With r2SCAN, we obtain for Sc4Ni2C5 (Pmm2) a number of electrons in occupied 3d states per Sc atom of 1.8, an occupied Sc 3d band centre relative to EF of -2.95 eV, a number of electrons in occupied 3d states per Ni atom of 8.7, an occupied Ni 3d band centre relative to EF of -2.73 eV, a number of electrons in occupied 2p states per C atom of 3.4 and an occupied C 2p band centre relative to EF of -4.51 eV. With r²SCAN+rVV10, we obtain for Pd2AuF11 (Ibam) a hull distance of 84 meV atom⁻¹, an energy of cohesion of 2.84 eV atom⁻¹, a theoretical density of 4.74 g/cm3 and a DFT+SOC formation energy of -1.249 eV atom⁻¹.